Computed values

Task: estimate the r²SCAN+rVV10 result for BaBi₇Te₂ in R-3m.
Answer: volume of the unit cell (hexagonal axes, 30 atoms) 1068 Å³ and volume per atom 35.61 Å³

Q: What does PBE+U give for Sr₂Fe₂GeO₇ in P2₁?
A: The volume of the unit cell (24 atoms) is 370.8 Å³.

Q: What does HSE06 hybrid DFT give for BaCa₃Sr₄Cd₈ in R3m?
A: The volume of the unit cell (hexagonal axes) is 1799 Å³ and the number of atoms in the cell is 48.

Q: What does DFT (PBE) give for ZrNbSi₂ in Pmc2₁?
A: The volume of the unit cell is 132.6 Å³ and the number of atoms in the cell is 8.

Q: What does DFT (PBEsol) give for PtIr₂Al₆ in Pmmm?
A: The volume of the unit cell is 153.4 Å³, the number of formula units Z is 1 and the volume per atom is 17.05 Å³.

Q: What does DFT (PBEsol) give for HCoSe2 in Cmcm?
A: The volume of the unit cell (Z = 4) is 257.3 Å³ and the volume per atom is 16.08 Å³.

Task: estimate the DFT (PBE) result for face-centered cubic Rh.
Answer: volume of the unit cell 56.61 Å³ and number of atoms in the cell 4

Q: What does PET-OMat-S (machine-learned potential) give for BeZnSnPbSb₄ in I-4?
A: The volume of the unit cell (16 atoms) is 500.6 Å³.

Task: estimate the DFT (PBE) result for cubic Cs₂NaFeCl₆.
Answer: volume of the unit cell 1166 Å³ and number of atoms in the cell 40

Task: estimate the DFT-LDA result for AlB₂N₃ in Cm.
Answer: volume of the unit cell 101.2 Å³ and number of atoms in the cell 12

Task: estimate the DFT (PBEsol) result for La₄PTe₃ in R-3m.
Answer: volume of the unit cell (hexagonal axes) 744.5 Å³ and number of formula units Z 3

Q: What does r2SCAN meta-GGA give for CsRb₂Ir₃Se₆ in Cm?
A: The volume of the unit cell is 593.4 Å³, the number of formula units Z is 2 and the volume per atom is 24.72 Å³.

Task: estimate the SevenNet-0 (machine-learned potential) result for TiTaSi₄ in Pmma.
Answer: volume of the unit cell (12 atoms) 176.7 Å³

Q: What does DFT (PBEsol) give for Hg₂AsI in R3m?
A: The volume of the unit cell (hexagonal axes) is 400.5 Å³, the number of atoms in the cell is 12 and the volume per atom is 33.37 Å³.

Q: What does r2SCAN meta-GGA give for Sr₂Pt₄GeSb₃ in P-4m2?
A: The volume of the unit cell (10 atoms) is 224.6 Å³.

Task: estimate the r²SCAN+rVV10 result for TlBO3 in R-3c.
Answer: volume of the unit cell (hexagonal axes, Z = 6) 342.9 Å³

Task: estimate the r2SCAN meta-GGA result for Ag₅O(SO₄)₂ in Imm2.
Answer: volume of the unit cell (32 atoms) 451.5 Å³ and volume per atom 14.11 Å³

Task: estimate the r2SCAN meta-GGA result for Ti₃GaC₄ in Pm-3m.
Answer: volume of the unit cell 82.08 Å³ and number of formula units Z 1

Task: estimate the DFT (PBEsol) result for Ta₆FeRu in C2/m.
Answer: volume of the unit cell (Z = 4) 513.9 Å³

Task: estimate the r²SCAN+D3(BJ) result for Hf₂ZrS₄Se₂ in P3m1.
Answer: volume of the unit cell 210.7 Å³ and number of atoms in the cell 9

Task: estimate the DFT (PBEsol) result for PbHF in F-43m.
Answer: volume of the unit cell (12 atoms) 194.6 Å³ and volume per atom 16.22 Å³

Q: What does r2SCAN meta-GGA give for W6MoSn in Pm-3?
A: The volume of the unit cell (8 atoms) is 131.6 Å³ and the volume per atom is 16.45 Å³.

Task: estimate the MACE-MPA-0 (machine-learned potential) result for Mg₂Sn₂PAs₃ in Cc.
Answer: volume of the unit cell 883.5 Å³ and number of atoms in the cell 32

Task: estimate the rev-vdW-DF2 result for V2WMoO8 in P-6m2.
Answer: volume of the unit cell 132.0 Å³ and number of formula units Z 1

Q: What does r2SCAN meta-GGA give for NaH in Fm-3m?
A: The volume of the unit cell (Z = 4) is 110.4 Å³ and the volume per atom is 13.81 Å³.

Q: What does HSE06 hybrid DFT give for PdTeSe in P3m1?
A: The volume of the unit cell (Z = 1) is 66.07 Å³ and the volume per atom is 22.02 Å³.

Task: estimate the r2SCAN meta-GGA result for LiSr2AlSb2Se in P2/m.
Answer: volume of the unit cell (Z = 2) 403.3 Å³ and volume per atom 28.81 Å³

Task: estimate the PET-MAD-S 1.6 (machine-learned potential) result for TaMoSi₂ in Pmm2 (remark: doubtful: it relaxed to a cell whose proportions differ from the given one's by over 8%).
Answer: volume of the unit cell (Z = 1) 60.42 Å³ and volume per atom 15.10 Å³

Q: What does r²SCAN+rVV10 give for Ba₂AuP in R3m?
A: The volume of the unit cell (hexagonal axes) is 430.7 Å³ and the number of formula units Z is 3.

Task: estimate the r²SCAN+rVV10 result for CsLaSi₂Te₂O₁₂ in P-3.
Answer: volume of the unit cell 254.3 Å³, number of atoms in the cell 18 and volume per atom 14.13 Å³

Task: estimate the r2SCAN meta-GGA result for rocksalt SrTe in Fm-3m.
Answer: volume of the unit cell 302.2 Å³ and number of atoms in the cell 8

Task: estimate the DFT (PBEsol) result for fct CoPt.
Answer: volume of the unit cell 25.84 Å³ and number of atoms in the cell 2